Simulation summary

As15Cd8Mo (#1), (001) face
functional: r²SCAN+rVV10
remark: perhaps lowered by a distortion
surface energy: 0.6 J/m²

WSi (P213), (210) surface
functional: r²SCAN
surface energy: 2.5 J/m²

KAlTi7O16 (Pm), (001) surface
functional: r²SCAN
remark: may be polar
surface energy: 0.3 J/m²

AgSc4Zn3 (#123), (103) face
functional: r²SCAN
surface energy: 1.5 J/m²